LaYNb2O8 (C2, #5)
functional: PBEsol
unit-cell volume: 307.8 Å³
number of formula units Z: 2

Ge4Si3 (R3m, #160)
functional: PET-MAD-S 1.6 (machine-learned potential)
unit cell volume (hexagonal axes, Z = 6): 907.6 Å³
volume per atom: 21.61 Å³

ScPb (Cmcm)
functional: r2SCAN
cell volume V (8 atoms): 201.3 Å³

Na4LiFeF8 (Cmmm)
functional: r2SCAN+U
unit cell volume (Z = 2): 374.6 Å³

Sm3CoSn (Pm-3m)
functional: r2SCAN
remark: doubtful
volume of the conventional unit cell: 143.4 Å³
number of formula units Z: 1

Mg2Rh3Si (Cmmm)
functional: r2SCAN
unit cell volume (Z = 4): 330.5 Å³

PbGe7 (I-42m)
functional: WC
volume of the unit cell (Z = 2): 397.8 Å³

molybdenum diarsenide (C2/m, #12)
functional: LDA
unit cell volume: 195.2 Å³
number of atoms in the cell: 12